Computed values

Formula & Symmetry & Case & Theory & Remark & Result \\
\hline
SrIn2RuO6 & R3 & - & r2SCAN & - & density ρ 6.83 g/cm³; energy relative to competing phases 43 meV/atom; cohesion energy 4.90 eV/atom; total density of states (TDOS) at E$_F$ 0.14 per eV per atom \\
ordered Al$_2$CSe$_{0.5}$S$_{0.5}$ & I$\bar{4}$ & N on the C site (NC), site 2a at 0 0 0, in the growth that favours it most & r²SCAN with HSE06 band edges & - & formation energy in the +1 charge state with the Fermi level at the valence band maximum -1.21 eV; formation energy in the 0 charge state with the Fermi level at the valence band maximum 1.03 eV \\
orthorhombic Cs₂SrInSb₂ & Ibam & - & r²SCAN+rVV10 & - & real part of the dielectric constant at a wavelength of 633 nm 8.4; absorptive part ε$_2$ of the complex permittivity for 633 nm light 8.0 \\
CuNi$_4$AlP & P4/mmm & - & HSE06 & doubtful: it includes the strain energy of another functional's geometry & formation energy from the elements -0.48 eV/atom \\
Sc$_2$V$_4$Ge$_3$C$_3$ & C2/c & - & r2SCAN & - & formation energy from the elements -0.64 eV/atom \\
SrV2F6 & P-31m & at 300 K & r²SCAN+U & - & phonon frequency below which 50% of the heat is carried for a grain size of 100 nm 66 1/cm; phonon frequency below which 90% of the heat is carried for a grain size of 100 nm 160 1/cm \\
Na$_4$SrBi$_2$ & R$\bar{3}$m & - & QSGW & - & theoretical band-gap energy 1.11 eV \\
VCo$_7$ & Fm$\bar{3}$m & - & r2SCAN & - & bulk modulus K 179 GPa \\